Within PBEsol, SnGeSe2 (Cm) is found to have a volume of the unit cell (8 atoms) of 191.6 Å³.